Simulation summary

| Crystal | Symmetry | Case | Theory | Remark | Result |
|---|---|---|---|---|---|
| monoclinic Mg5 Ni2 Sc4 | P2/m | - | r2SCAN | - | ΔH_f -0.2 eV atom⁻¹ |
| Sc3Mg2Ga4 | C2/m | - | r2SCAN | - | Sc 3d electron count per atom (filled states) 2.0; mean energy of the filled scandium 3d states measured from the Fermi level -1.47 eV; Ga 4s electron count per atom (filled states) 1.2; mean energy of the filled gallium 4s states measured from the Fermi level -6.69 eV; Ga 4p electron count per atom (filled states) 2.7; mean energy of the filled gallium 4p states measured from the Fermi level -2.66 eV |
| orthorhombic B10 Ca1 H4 Li4 O20 | Pnc2 | Be(B) center, 4c site (0.18, 0.23, 0.75), most favorable growth conditions for this defect | r2SCAN with HSE06 band edges | - | formation energy E_f of the defect with charge -1 for a Fermi level at the top of the valence band 3.83 eV |
| trigonal Gd1 K2 O8 P2 Rb1 | P-3m1 | - | r2SCAN | - | magnetic moment at the Gd site 6.85 Bohr magnetons |
| orthorhombic I1 Se1 Y1 | Pmmn | - | r2SCAN+rVV10 | - | electron effective mass m* (in-plane) 0.87 m_0; m_e* (DOS) 1.7 m_0; effective DOS N_c (T = 300 K) 5.4e+19 cm^-3; energy separation between the two lowest conduction bands 0.00 eV; effective mass of holes 0.90 m_0; hole eff. mass (in-plane) 0.88 m_0 |
| orthorhombic O1 Si1 Sr3 | Imma | holes | r2SCAN+SOC | The undoped crystal's own electrons and holes change the coefficient by 10 μV/K or more up to 10¹⁸ per cm³ at 600 K and up to 10¹⁹ at 900 K, and the second set's often at heavier doping and lower temperature too. Those values hang on the gap, and on giving electrons and holes the same relaxation time. r2SCAN usually makes a gap too narrow. HSE06 gives these bands a gap of 0.58 eV | thermopower at 300 K for a doping level of 1e+18 cm⁻³ 358 μV K⁻¹; thermopower at 300 K for a doping level of 1e+19 cm⁻³ 197 μV K⁻¹; thermopower at 300 K for a doping level of 1e+20 cm⁻³ 85 μV K⁻¹; thermopower at 300 K for a doping level of 1e+21 cm⁻³ 27 μV K⁻¹ |
| monoclinic Hf2 S6 Ti1 | C2/m | F(S) center, Wyckoff position 4i (0.37, 0, 0.98), at the chemical potential limit that most favours the defect | r2SCAN+rVV10 with HSE06 band edges | further charges may be stable | formation energy E_f of the defect with charge +1 for a Fermi level at the top of the valence band -0.18 eV; formation energy E_f of the defect with charge 0 for a Fermi level at the top of the valence band 0.77 eV |
| L12 hafnium trialuminide | - | Cl(i) center | r2SCAN | - | binding energy E_b of one inserted Cl atom -3.78 eV; partial atomic volume of a single added Cl atom 27.9 Å³; total magnetic moment of the cell with one extra Cl atom relative to the pristine cell 0.00 Bohr magnetons |
| monoclinic Ag5 As1 S5 | C2/m | - | r2SCAN | - | Ag 4d electron count per atom (filled states) 9.7; mean energy of the filled silver 4d states measured from the Fermi level -4.06 eV; As 4s electron count per atom (filled states) 1.9; mean energy of the filled arsenic 4s states measured from the Fermi level -10.69 eV; As 4p electron count per atom (filled states) 2.6; S 3p electron count per atom (filled states) 4.7 |
| Be2CoBr6 | C2/c | - | r2SCAN+U+rVV10 | - | magnitude of e²qQ/h at the Co site 21.6 MHz; position of the highest-frequency peak in the cobalt NQR spectrum 4.57 MHz |
| Co2AsTe2 | P63/mmc | - | r2SCAN+rVV10 | - | K_0 58 GPa |
| half-Heusler HfIrSb | F-43m | - | r2SCANh | - | cell volume per atom 21 Å3/atom |